First-principles data

AgMnTe2 (P1) was studied in r2SCAN+rVV10, where its net spin moment equals 0.00 Bohr magnetons per atom.
Within PBEsol, ordered In0.5Ga0.5As (R-3m) (-0.75% biaxial strain in the (11-20) plane) is found to have a D(E) averaged from about 0.2 eV below to about 0.2 eV above EF of 0.520 states/eV per atom and a mean carrier speed at the Fermi energy of 7.977 10⁵ m/s.